Task: estimate the r²SCAN result for CeMnNiGe2 [I-4m2] (remark: doubtful).
Answer: conventional cell volume 176.6 Å³, number of formula units Z 2 and volume per atom 17.66 Å³

Task: estimate the HSE06 result for Cs2PtC2 [P-3m1].
Answer: cell volume 147.9 Å³ and number of formula units Z 1

Task: estimate the r2SCAN+rVV10 result for K5LiBr6 [C2/m].
Answer: unit cell volume (24 atoms) 779.5 Å³

Task: estimate the HSE06+D3 result for Heusler Ru2MnGe.
Answer: unit cell volume 206.2 Å³, number of formula units Z 4 and volume per atom 12.89 Å³

Q: What does PBE give for Cu4AlVO6 [F222]?
A: The conventional cell volume (Z = 8) is 960.8 Å³.

Task: estimate the mBEEF result for SrPdBr6 [R-3m].
Answer: volume of the unit cell (hexagonal axes, Z = 3) 864.3 Å³ and volume per atom 36.01 Å³

Q: What does r²SCAN give for TiTaN3 [C2/m]?
A: The unit cell volume is 271.4 Å³ and the number of atoms in the cell is 20.

Q: What does r²SCAN give for Y6AsN2S2 [C2/m]?
A: The unit-cell volume (22 atoms) is 449.7 Å³ and the volume per atom is 20.44 Å³.

Task: estimate the r2SCAN+rVV10 result for Li2OsCl6 [R-3].
Answer: cell volume V (hexagonal axes) 560.3 Å³ and number of atoms in the cell 27

Q: What does r2SCAN+U give for MnSn(BO3)2 [R-3]?
A: The unit cell volume (hexagonal axes, 30 atoms) is 303.9 Å³.

Q: What does optB86b-vdW give for C15 YRh2?
A: The conventional cell volume is 419.8 Å³ and the number of formula units Z is 8.

Task: estimate the r²SCAN result for CsCm2F8 [C2/m].
Answer: cell volume (22 atoms) 354.9 Å³ and volume per atom 16.13 Å³

Task: estimate the optB86b-vdW result for Ta4RhIn [I422].
Answer: cell volume (12 atoms) 216.7 Å³ and volume per atom 18.06 Å³

Q: What does PET-OMAD-S (machine-learned potential) give for Sc2Te2S [C2/c]?
A: The volume of the unit cell (Z = 4) is 501.9 Å³.

Task: estimate the SevenNet-l3i5 (machine-learned potential) result for Mo5W4Al [P4/mmm].
Answer: volume of the unit cell (10 atoms) 159.3 Å³

Task: estimate the r²SCAN result for PbBiO2Cl [Cmcm].
Answer: unit-cell volume 394.8 Å³, number of formula units Z 4 and volume per atom 19.74 Å³